Calculated properties

Task: estimate the r²SCAN result for CHfInZr2 in P4/mmm, No. 123.
Answer: reflectivity for light of wavelength 450 nm 60 %, reflectivity for light of wavelength 550 nm 48 %, reflectivity for light of wavelength 633 nm 44 % and reflectivity for light of wavelength 650 nm 44 %